Simulation summary

When cubic TiVRuAl (F-43m, no. 216) is calculated with r²SCAN + SOC, the orbital moment μ_L of Ti for spins parallel to the a axis is -0.007 Bohr magnetons, the orbital moment μ_L of V for spins parallel to the a axis is -0.020 Bohr magnetons and the orbital moment μ_L of Ru for spins parallel to the a axis is 0.017 Bohr magnetons. When cubic Bi12CoO20 (I23, no. 197) is calculated with r²SCAN + SOC, the orbital moment μ_L of Co for spins parallel to the a axis is 0.035 Bohr magnetons. We ran r²SCAN + SOC on hexagonal Sr2NiAgAs2 (P-6m2, no. 187) and found that its orbital contribution to the Ni magnetic moment with spins oriented along the c axis is 0.029 Bohr magnetons and its orbital moment μ_L of Ni for spins parallel to the a axis is 0.024 Bohr magnetons. We ran r²SCAN + SOC on monoclinic KCaMnCl6 (C2/c, no. 15) and found that its m_L(Mn) with the spin axis along [1 0 −0.39] is -0.010 Bohr magnetons.